Calculated properties

compound, space group, functional, perceptual lightness L*, "CIELAB a* (+ red, − green)", b*, chroma in the CIE L*a*b* colour space
La3N6TaZr2, C2/m, r2SCAN, 66, 32, 37, 49
Rh2SnY3, P4/mmm, r2SCAN, 76, -3, 3, 4
ordered Ba0.5Ca0.5Ag2, P6/mmm, r2SCAN, 83, 1, 1, 2
Al3IrZr2, P63/mmc, r2SCAN, 76, 2, 5, 5
Ge6Ru4Sr, I-42m, r2SCAN, 73, -2, -1, 3
InIr2La2, P4/mbm, r2SCAN, 80, 1, 2, 2
AgSc2Sn3, C2/c, r2SCAN, 82, -1, 2, 2
As2CeRh2, P4/nmm, r2SCAN, 74, 2, 5, 6
IrPdSn2, Pmc21, r2SCAN, 77, 3, 4, 5
Ac2AgIn3, Cm, r2SCAN, 79, -1, -1, 2
FeIrP, F-43m, r2SCAN, 81, 2, -1, 2
Ba3Hg10In, Immm, r2SCAN, 83, 1, 0.00, 1
CuMg3PdRhY3, P-6, r2SCAN, 81, 0.00, 4, 4
B2Mo2Os, Pnnm, r2SCAN, 82, 0.00, 4, 4
Al11RhY, C2/m, r2SCAN, 88, 1, 1, 2
B2Co3Ho, P6/mmm, r2SCAN, 77, 1, 4, 4
Ba2Rh2Ge, C2/c, r2SCAN, 75, 1, 2, 2
La4Ni3O10, Cmce, r²SCAN+U, 39, 1, -3, 3
WPd5Ag2, I4/mmm, r2SCAN, 85, -2, 1, 2
LuPt2Si2, P4/nmm, r2SCAN, 71, 1, 5, 5
La2Ni4In5, Fmmm, r2SCAN, 76, 3, -2, 3
L12-ordered CoNi3, -, r2SCAN, 86, 0.00, 0.00, 1
AgOSc3, I4/mcm, r2SCAN, 73, 4, 1, 4
Au7Bi2Ga2Mg, C2/m, r2SCAN, 91, -1, 4, 4
AgGe2Sc, P4/mmm, r2SCAN, 83, 0.00, 0.00, 0.00
Ba2Cu2PSb, P-6m2, r²SCAN+rVV10, 69, -4, 3, 5
Ba2O5V2, P4/mmm, r²SCAN+U, 47, -4, -9, 10
Ag4Au4Ga, I4/mmm, r2SCAN, 90, 0.00, 17, 17
C3NO4Sc8, R-3m, r2SCAN, 61, -4, -1, 5
Ca2PdPt4Sb3, P-4m2, r2SCAN, 74, 3, 10, 10
Zr2PdGe2, P4/mbm, r2SCAN, 73, 0.00, 1, 1
Cu2InMg, P63/mmc, r2SCAN, 87, -6, 12, 13